formula	symmetry	system	functional	εs
Ca2ThS4	Cmmm	-4.5% uniaxial strain along [001]	PBEsol	11.9